Simulation summary

Crystal  Symmetry  Theory  Remark  Result
AuCrSnTe5  No. 6  r²SCAN+rVV10  -  unit cell volume (16 atoms) 462.6 Å³
AlAg  No. 59  r²SCAN+SOC  -  unit cell volume (4 atoms) 65.35 Å³
Ir3Pb2Se2  No. 166  r2SCAN meta-GGA  doubtful  unit cell volume (hexagonal axes) 433.4 Å³; number of formula units Z 3
MnIrTe  No. 216  DFT (PBEsol)  -  unit cell volume (Z = 4) 226.7 Å³
MgPb5  No. 189  r2SCAN meta-GGA  -  unit cell volume (6 atoms) 177.3 Å³
PbCrF4  C2/m  optPBE-vdW  -  unit cell volume 194.9 Å³; number of atoms in the cell 12; volume per atom 16.24 Å³
Rb3SeO4F  No. 140  HSE06 hybrid DFT  -  unit cell volume 715.3 Å³; number of atoms in the cell 36
Ag2ZnSnS4  No. 121  r2SCAN meta-GGA  -  unit cell volume 366.6 Å³; number of formula units Z 2; volume per atom 22.91 Å³
Ba2GeSe4  No. 40  r2SCAN meta-GGA  -  unit cell volume (28 atoms) 921.6 Å³
Mg2Cd2TeSe3  No. 5  r2SCAN meta-GGA  -  unit cell volume 466.1 Å³; number of formula units Z 2; volume per atom 29.13 Å³
NbVW2  No. 225  r2SCAN meta-GGA  -  unit cell volume 250.7 Å³; number of formula units Z 4; volume per atom 15.67 Å³
Sr3ScIrO6  No. 167  r2SCAN meta-GGA  -  unit cell volume (hexagonal axes, Z = 6) 902.9 Å³